When LaVN2 (space group No. 123) is calculated with DFT (PBE), the rigidity modulus is 116 GPa and the Young modulus is 281 GPa.